DFT results

Within derived from a search for surface states (r2SCAN+rVV10), Ag2CdGeS4 (I-4) (remark: a learned potential puts a cut that couldn't be used 0.11 J/m² lower) is found to have a bulk bandgap retention at the surface with a semilocal functional of 100 %.

O8 Pb1 W2 (P2/c) was studied in HSE06 hybrid DFT, where its phonon thermal conductivity along a at 300 K from the BTE with HSE06 force constants equals 6.25 W/(m K), its κ_lat along the b axis at 300 K from the phonon Boltzmann equation in HSE06 equals 4.86 W/(m K), its lattice thermal conductivity along the c axis at 300 K (BTE, HSE06) equals 6.10 W/(m K), its phonon mean free path at 50% cumulative lattice thermal conductivity at 300 K (BTE, HSE06) equals 58.4 nm, its average lattice thermal conductivity without isotope scattering at 300 K from the Boltzmann transport equation using HSE06 equals 5.50 W/(m K) and its 4ph share of the total scattering rate of heat-carrying phonons at 300 K (HSE06 phonon BTE) equals 4.6 %.